Computed values

Co3B (I-42m)
functional: r2SCAN
unit cell volume (Z = 8): 294.0 Å³

KCuF<sub>4</sub> (Pbcm, no. 57)
functional: r²SCAN+rVV10
cell volume V: 316.6 Å³
number of atoms in the cell: 24

SrYAlSe<sub>4</sub> (P2<sub>1</sub>/m, no. 11)
functional: r²SCAN+rVV10
unit-cell volume: 368.8 Å³
number of formula units Z: 2

In<sub>3</sub>PAs<sub>2</sub> (I-4m2, no. 119)
functional: GFN1-xTB (tight binding)
unit-cell volume (12 atoms): 330.3 Å³